Simulation summary

We ran r2SCAN on the (100) surface of CaHgSi2P4 in I-4 and found that its surface energy is 0.67 J/m2.
When Li₁₇In₂₁O₄₀ in No. 8 is calculated with r2SCAN, the density is 5.97 g/cm³, the energy above competing phases is 28 meV/atom and the cohesive energy is 4.36 eV/atom.
When AgPbAsO₄ in No. 2 is calculated with r2SCAN, the mean electron effective mass is 0.79 m_e.
We ran optB88-vdW on Ti₂MoC₃ in No. 62 and found that its density of states within about 0.4 eV of the Fermi level is 0.353 states/eV per atom.